First-principles data

DFT-PBEsol run on TaNbC2 (space group P-6m2) finished: volume of the unit cell = 51.57 Å³, number of formula units Z = 1
DFT (r2SCAN) run on LuGa2AlO6 (space group R3) finished: volume of the unit cell (hexagonal axes) = 304.1 Å³, number of atoms in the cell = 30
DFT-PBEsol run on InGaAlAs3 (space group Cm) finished: conventional cell volume = 293.6 Å³, number of atoms in the cell = 12
MACE-MPA-0 (machine-learned potential) run on Co12Cu3Pd (space group P-6m2) finished: cell volume = 183.0 Å³, number of atoms in the cell = 16
DFT (r2SCAN) run on Ga5NAs2Sb2 (space group R3m) finished: cell volume (hexagonal axes) = 684.5 Å³, number of formula units Z = 3
DFT (r2SCAN) run on Sc2InO (space group R-3m) finished: unit cell volume (hexagonal axes) = 201.1 Å³, number of atoms in the cell = 12
DFT (r2SCAN) run on VCoP (space group P2_1/m) finished: unit cell volume (18 atoms) = 204.7 Å³
SevenNet-l3i5 (machine-learned potential) run on YScHf (space group I4mm) finished: volume of the unit cell (Z = 2) = 155.5 Å³
DFT-PBEsol run on Ag3AuInSn (space group P3m1) finished: conventional cell volume = 113.4 Å³, number of formula units Z = 1
DFT (r2SCAN) run on CaFe2Ge2 (space group C2/m) finished: cell volume V = 171.5 Å³, number of atoms in the cell = 10
DFT (LDA) run on Sn3HgSeTe3 (space group Amm2) finished: cell volume V = 457.3 Å³, number of atoms in the cell = 16
hybrid DFT (HSE06) run on Sc7AlN8 (space group I4/mmm) finished: cell volume V = 351.5 Å³, number of formula units Z = 2
DFT-PBEsol run on WSiC2 (space group P3m1) finished: unit cell volume = 46.10 Å³, number of atoms in the cell = 4
DFT (r2SCAN) run on Y3Ni (space group Cmcm) finished: unit-cell volume = 432.6 Å³, number of atoms in the cell = 16
DFT-PBEsol run on Mg48Si34O85(OH)62 (space group Pm) (remark: it relaxed far from the starting structure) finished: cell volume = 2913 Å³, number of atoms in the cell = 291, volume per atom = 10.01 Å³
DFT (r2SCAN) run on La3NiAlO7 (space group P6_3) finished: volume of the conventional unit cell = 331.2 Å³, number of atoms in the cell = 24, volume per atom = 13.80 Å³